First-principles data

K3As (space group P6_3/mmc, no. 194), mobile holes (h⁺)
functional: HSE06+SOC
remark: The holes are so heavy that they may hop rather than move in bands, which the calculation assumes
Seebeck coefficient at 900 K (doping 1e+18 per cm³): -317 μV/K
Seebeck coefficient at 900 K (doping 1e+19 per cm³): -90 μV/K
Seebeck coefficient at 900 K (doping 1e+20 per cm³): 456 μV/K
Seebeck coefficient at 900 K (doping 1e+21 per cm³): 282 μV/K

AlPO4 (space group I-4, no. 82), mobile holes (h⁺)
functional: r2SCAN+SOC
remark: The holes are so heavy that they may hop rather than move in bands, which the calculation assumes
Seebeck coefficient at 900 K (doping 1e+18 per cm³): 904 μV/K
Seebeck coefficient at 900 K (doping 1e+19 per cm³): 706 μV/K
Seebeck coefficient at 900 K (doping 1e+20 per cm³): 507 μV/K
Seebeck coefficient at 900 K (doping 1e+21 per cm³): 310 μV/K

ordered Zr0.75Ti0.25S2 (space group R-3m, no. 166), electrons in the conduction band
functional: HSE06+SOC
Seebeck coefficient at 900 K (doping 1e+18 per cm³): -685 μV/K
Seebeck coefficient at 900 K (doping 1e+19 per cm³): -496 μV/K
Seebeck coefficient at 900 K (doping 1e+20 per cm³): -306 μV/K
Seebeck coefficient at 900 K (doping 1e+21 per cm³): -140 μV/K

LaCuMgSe3 (space group P2_1/m, no. 11), electrons in the conduction band
functional: HSE06+SOC
Seebeck coefficient at 900 K (doping 1e+18 per cm³): -561 μV/K
Seebeck coefficient at 900 K (doping 1e+19 per cm³): -364 μV/K
Seebeck coefficient at 900 K (doping 1e+20 per cm³): -180 μV/K
Seebeck coefficient at 900 K (doping 1e+21 per cm³): -73 μV/K

WMo3Se4S4 (space group P3m1), electrons
functional: HSE06+SOC
Seebeck coefficient at 900 K (doping 1e+18 per cm³): -470 μV/K
Seebeck coefficient at 900 K (doping 1e+19 per cm³): -365 μV/K
Seebeck coefficient at 900 K (doping 1e+20 per cm³): -175 μV/K
Seebeck coefficient at 900 K (doping 1e+21 per cm³): -76 μV/K

ZnPdF6 (space group R-3, no. 148), electrons in the conduction band
functional: r2SCAN+SOC
Seebeck coefficient at 900 K (doping 1e+18 per cm³): -862 μV/K
Seebeck coefficient at 900 K (doping 1e+19 per cm³): -663 μV/K
Seebeck coefficient at 900 K (doping 1e+20 per cm³): -465 μV/K
Seebeck coefficient at 900 K (doping 1e+21 per cm³): -267 μV/K

Sn5O6 (space group P2_1/c, no. 14), mobile holes (h⁺)
functional: r2SCAN+SOC
Seebeck coefficient at 900 K (doping 1e+18 per cm³): 716 μV/K
Seebeck coefficient at 900 K (doping 1e+19 per cm³): 518 μV/K
Seebeck coefficient at 900 K (doping 1e+20 per cm³): 320 μV/K
Seebeck coefficient at 900 K (doping 1e+21 per cm³): 129 μV/K

NaBa4Bi3O12 (space group Im-3m, no. 229), mobile holes (h⁺)
functional: r2SCAN+SOC
remark: The undoped crystal's own electrons and holes change the coefficient by 10 μV/K or more up to 10¹⁸ per cm³ at 900 K, and the second set's often at heavier doping and lower temperature too. Those values hang on the gap, and on giving electrons and holes the same relaxation time. r2SCAN usually makes a gap too narrow. HSE06 gives these bands a gap of 2.13 eV
Seebeck coefficient at 900 K (doping 1e+18 per cm³): 484 μV/K
Seebeck coefficient at 900 K (doping 1e+19 per cm³): 640 μV/K
Seebeck coefficient at 900 K (doping 1e+20 per cm³): 446 μV/K
Seebeck coefficient at 900 K (doping 1e+21 per cm³): 248 μV/K

orthorhombic ε-Ga2O3, electrons in the conduction band
functional: r2SCAN+SOC
Seebeck coefficient at 900 K (doping 1e+18 per cm³): -464 μV/K
Seebeck coefficient at 900 K (doping 1e+19 per cm³): -270 μV/K
Seebeck coefficient at 900 K (doping 1e+20 per cm³): -105 μV/K

LiSbF4 (space group P2_13, no. 198), electrons in the conduction band
functional: r2SCAN+SOC
Seebeck coefficient at 900 K (doping 1e+18 per cm³): -818 μV/K
Seebeck coefficient at 900 K (doping 1e+19 per cm³): -620 μV/K
Seebeck coefficient at 900 K (doping 1e+20 per cm³): -421 μV/K
Seebeck coefficient at 900 K (doping 1e+21 per cm³): -218 μV/K

MgPdF6 (space group R-3), holes
functional: HSE06+SOC
remark: The holes are so heavy that they may hop rather than move in bands, which the calculation assumes
Seebeck coefficient at 900 K (doping 1e+18 per cm³): 872 μV/K
Seebeck coefficient at 900 K (doping 1e+19 per cm³): 673 μV/K
Seebeck coefficient at 900 K (doping 1e+20 per cm³): 475 μV/K
Seebeck coefficient at 900 K (doping 1e+21 per cm³): 276 μV/K

Sr2Pb (space group Pnma, no. 62), electrons in the conduction band
functional: r2SCAN+SOC
remark: The undoped crystal's own electrons and holes change the coefficient by 10 μV/K or more up to 10¹⁸ per cm³ at 600 K and up to 10¹⁹ at 900 K, and the second set's often at heavier doping and lower temperature too. Those values hang on the gap, and on giving electrons and holes the same relaxation time. r2SCAN usually makes a gap too narrow. HSE06 gives these bands a gap of 0.12 eV
Seebeck coefficient at 900 K (doping 1e+18 per cm³): -202 μV/K
Seebeck coefficient at 900 K (doping 1e+19 per cm³): -254 μV/K
Seebeck coefficient at 900 K (doping 1e+20 per cm³): -212 μV/K
Seebeck coefficient at 900 K (doping 1e+21 per cm³): -101 μV/K

SrCu2GeS4 (space group P3_221, no. 154), electrons in the conduction band
functional: HSE06+SOC
Seebeck coefficient at 900 K (doping 1e+18 per cm³): -653 μV/K
Seebeck coefficient at 900 K (doping 1e+19 per cm³): -455 μV/K
Seebeck coefficient at 900 K (doping 1e+20 per cm³): -261 μV/K
Seebeck coefficient at 900 K (doping 1e+21 per cm³): -91 μV/K

ordered Hg0.5Cd0.5Se (space group Pmn2_1, no. 31), electrons in the conduction band
functional: HSE06+SOC
Seebeck coefficient at 900 K (doping 1e+18 per cm³): -272 μV/K
Seebeck coefficient at 900 K (doping 1e+19 per cm³): -134 μV/K

Rb2PtH4 (space group P4_2/mnm, no. 136), mobile holes (h⁺)
functional: HSE06+SOC
remark: The holes are so heavy that they may hop rather than move in bands, which the calculation assumes
Seebeck coefficient at 900 K (doping 1e+18 per cm³): 845 μV/K
Seebeck coefficient at 900 K (doping 1e+19 per cm³): 646 μV/K
Seebeck coefficient at 900 K (doping 1e+20 per cm³): 448 μV/K
Seebeck coefficient at 900 K (doping 1e+21 per cm³): 245 μV/K

AgAsO3 (space group C2/m), holes
functional: HSE06+SOC
Seebeck coefficient at 900 K (doping 1e+18 per cm³): 740 μV/K
Seebeck coefficient at 900 K (doping 1e+19 per cm³): 541 μV/K
Seebeck coefficient at 900 K (doping 1e+20 per cm³): 344 μV/K
Seebeck coefficient at 900 K (doping 1e+21 per cm³): 154 μV/K